Calculated properties

According to r²SCAN, Cr₂GaGe (space group P2₁/m) has a magnetic moment per formula unit of 0.00 μB.

According to r²SCAN, AuNbS₂ (space group P6₃/mmc) has a magnetic moment per formula unit of 0.00 μB.